Computed values

BaAuSn (space group P-6m2), (11-20) surface, 4.9 Å film | SG4 (remark: doubtful: it includes the strain energy of another functional's geometry) | surface energy per unit area: 0.69 J/m^2
S3SnTl4 (space group P4/ncc), tin-119 Mössbauer spectra | r2SCAN+rVV10 | Sn Mössbauer isomer shift with respect to CaSnO3 or SnO2: 3.30 mm/s | QS(Sn): 2.02 mm/s | electric field gradient V_zz at Sn: -24.4 ×10²¹ V/m² | EFG asymmetry (Sn): 0.00
LiMgNaSbSe4Tl (space group P63mc) | r2SCAN+rVV10 | formation energy from the elements: -0.94 eV per atom
Al50N50 glass (at.%), silver interstitial defect, site-to-site average | HSE06 hybrid DFT (remark: this method failed its lab check in oxides; a learned potential made the glass; the carrier often lies away from the defect) | transition level ε(0/+1) measured from the VBM: 2.90 eV | transition level ε(0/+1) measured down from the CBM: 0.61 eV | transition level ε(-1/0) measured from the VBM: 2.74 eV | transition level ε(-1/0) measured down from the CBM: 0.77 eV
Ga4PdSr2Zn3 (space group P-4m2) | r2SCAN meta-GGA | average atomic basin volume of strontium from Bader analysis: 19.0 Å³ | average atomic basin volume of palladium from Bader analysis: 22.9 Å³ | average atomic basin volume of zinc from Bader analysis: 19.1 Å³ | average atomic basin volume of gallium from Bader analysis: 20.8 Å³
AgAlBa2 (space group R3m) | r2SCAN+rVV10 | calculated density: 4.17 g/cm^3
AgPt4 (space group I4/mmm) | r2SCAN meta-GGA | Pt 5d orbital occupancy per atom: 9.0 | occupied Pt 5d band center relative to the Fermi level: -3.19 eV | Ag 4d orbital occupancy per atom: 9.8 | occupied Ag 4d band center relative to the Fermi level: -4.33 eV
monoclinic AlNbO4 (space group C2/m), interstitial niobium | HSE06 hybrid DFT | transition level ε(+4/+5) measured from the VBM: 1.77 eV | transition level ε(+4/+5) measured down from the CBM: 3.35 eV | transition level ε(+3/+4) measured from the VBM: 2.33 eV | transition level ε(+3/+4) measured down from the CBM: 2.78 eV | transition level ε(+2/+3) measured from the VBM: 3.45 eV | transition level ε(+2/+3) measured down from the CBM: 1.67 eV
C2CsO2 (space group C2/m) | r2SCAN meta-GGA | incompressibility: 19 GPa
CaGaPtSn (space group Cmc21) | r2SCAN meta-GGA | incompressibility: 74 GPa
AlCoGaRh (space group F-43m) | r2SCAN meta-GGA | Ga 4p orbital occupancy per atom: 2.3 | occupied Ga 4p band center relative to the Fermi level: -4.47 eV | Al 3p orbital occupancy per atom: 2.1 | occupied Al 3p band center relative to the Fermi level: -4.51 eV
Ba6O14Tc3 (space group P3) | r2SCAN meta-GGA | Curie temperature: 17 K | T_MF: 33 K | Θ_CW: 16 K | energy width of the spin-wave spectrum: 34 meV | stiffness constant D in the magnon dispersion E = Dq²: 17 meV Å² | exchange stiffness constant: 0.08 pJ/m